Computed values

When Ga2Mg3Cl8 (C2/m) is calculated with r2SCAN+rVV10 shifted to the HSE06 gap, the onset of direct absorption at 1 per μm is 4.98 eV, the calculated onset above band gap is 0.05 eV, the onset of direct absorption at 10 per μm is 5.12 eV, the direct absorption at 589 nm is 0.00 per μm and the efficiency of an ideal solar cell 0.5 μm thick by direct absorption is 0.0 %.
We ran r²SCAN on Ta2C (Pnnm) (remark: metallic, and in good metals electrons carry most of the heat) and found that its electronic thermal conductivity by Wiedemann Franz at 300 K is 35 W/(m K), its bulk over shear modulus is 1.81, its longitudinal sound speed is 5.64 km/s, its transverse sound speed is 3.18 km/s, its mean sound speed is 3.53 km/s, its Debye temperature is 439 K and its minimum lattice thermal conductivity is 1.2 W/(m K).
We ran r²SCAN on Fe2Sr2Ge2N (C2/m) and found that its mean spins with what they induce (Fe) is 2.73 μB.
When the (102) surface plane of BeMgTe2 (I-42d) (outermost layer Te, subsurface Mg2Be2Te2, from the bulk band edges) is calculated with r2SCAN+rVV10, the surface electron affinity is 3.28 eV.
When the P_Si-B_Ge complex in zinc-blende Si0.5Ge0.5 (F-43m) (an ordered alloy) is calculated with r²SCAN (remark: P_Si(+1) can rearrange into a lower defect), the binding energy (positive if they attract) (B_Ge(-1) + P_Si(+1) → B_Ge–P_Si(0)) is 0.23 eV.
We ran r2SCAN+rVV10 on smithsonite (ZnCO3) (R-3c) and found that its elastic constant C33 is 170 GPa, its elastic constant C44 is 48.5 GPa and its elastic constant C66 is 77.8 GPa.
When neutral V_Cu in Zn3Cu2Hf3 (P-62m) (24-atom cell) is calculated with r²SCAN, the mean outward shift of the defect site's first shell of neighbours is -0.050 Å and the largest shift of a host atom is 0.122 Å.
We ran r²SCAN on Zn2CdPbSe4 (P3m1) and found that its calculated band gap is 1.22 eV.
When Ag4Mg3Y (P4/mmm) is calculated with r²SCAN, the states at the Fermi level per eV per atom of its element (Y 4d) is 1.28 and the states at the Fermi level per eV per atom of its element (Ag 4d) is 0.043.
We ran r2SCAN+rVV10 on cubic ZnS (110) with a B13C2 (01-12) overlayer and found that its shortest distance across is 1.92 Å and its interface dipole is -0.04 eV.
We ran r²SCAN on K2SmMoO4(PO4) (Ibca) (at 300 K) and found that its lattice thermal conductivity within one 100 nm grain (a) is 0.67 W/(m K), its lattice thermal conductivity within one 100 nm grain (b) is 0.65 W/(m K) and its lattice thermal conductivity within one 100 nm grain (c) is 0.66 W/(m K).
We ran r²SCAN on ZnNb3 (Pm-3n) and found that its volume is 17.0 Å³/atom.